Compound & Space group & Theory & Remark & Magnetic moment [μB/formula unit] \\
\hline
monoclinic CoAg & P2/m & LDA & another spin order may be lower & 1.64 \\
trigonal BaRuSbO$_{6}$ & P312 & AM05 & other calculations of this phase find no net moment & 2.85 \\
cubic K$_{2}$TaRuO$_{6}$ & Fm-3m & TPSS & other calculations of this phase find no net moment & 2.09 \\
Sc4TiTe3 & Pm-3m & HSE06 & doubtful; another spin order may be lower & 3.06 \\
trigonal TiCrSe$_{2}$ & P-31m & PBEsol+SOC & doubtful; another spin order may be lower & 2.22 \\
tetragonal LaBiO$_{2}$Cl$_{2}$ & P4/nmm & r²SCAN & - & 0.00 \\
monoclinic Y$_{2}$(CN$_{2}$)$_{3}$ & C2/m & r²SCAN & - & 0.00 \\
orthorhombic Ti$_{3}$Mo$_{2}$Si$_{3}$ & Amm2 & r²SCAN & - & 0.38 \\
monoclinic Sm$_{2}$AlCrO$_{6}$ & P2$_{1}$/c & r²SCAN+U & 4f moments left out & 0.00 \\
trigonal Ba$_{3}$FeSn$_{2}$O$_{9}$ & P-3m1 & r²SCAN & - & 4.00 \\
monoclinic Li$_{3}$Cd$_{2}$PtO$_{6}$ & C2/m & r²SCAN & - & 1.00 \\
CrMoN2 & R-3m & LDA & not the ground state & 2.51 \\
tetragonal Zr$_{3}$Tc$_{2}$Zn & P4/mmm & r²SCAN & - & 0.00 \\
Mo2TcSe3I & P-1 & r²SCAN+rVV10 & - & 0.00 \\
rhombohedral Cr$_{2}$AlGaO$_{6}$ & R3 & r²SCAN & not the ground state & 6.0 \\
trigonal NiPd$_{3}$Cu$_{2}$ & P-3m1 & GGA-PBEsol & - & 1.34 \\
monoclinic CaVAs$_{2}$O$_{8}$ & C2/m & HSEsol & other calculations of this phase find no net moment & 1.00 \\
rhombohedral TiSiCSn & R3m & rev-vdW-DF2 & - & 0.11 \\
Mn4OsGa & C2/m & GGA-PBEsol & doubtful; another spin order may be lower & 1.99 \\
monoclinic MnCo$_{2}$Ni$_{12}$ & C2/m & BLYP & another spin order may be lower & 13.71 \\
monoclinic Fe$_{2}$Ni$_{2}$SiP & P2$_{1}$/m & r²SCAN & - & 0.00 \\
rhombohedral Na$_{3}$La$_{5}$Sb$_{6}$ & R3 & r²SCAN+rVV10 & - & 0.00 \\
orthorhombic K$_{2}$Cd$_{3}$Bi$_{4}$ & Cmce & r²SCAN+rVV10 & - & 0.00 \\
trigonal NaBaAu$_{2}$Sb$_{2}$ & P-3m1 & r²SCAN+rVV10 & - & 0.00 \\